Calculated properties

With DFT (r2SCAN), we obtain for Ag2MgGeS4 in Pmn21 an elastic stiffness constant C44 of 13.9 GPa, an elastic stiffness constant C55 of 15.0 GPa and an elastic stiffness constant C66 of 13.4 GPa.